Computed values

With GGA-PBEsol, we obtain for intermetallic NiCo2In3 in #123 a unit cell volume (Z = 1) of 88.22 Å³.
Calculations on Co2F7 (cobalt fluoride) in #2 with r²SCAN yield a cell volume of 208.8 Å³, a number of atoms in the cell of 18 and a volume per atom of 11.60 Å³.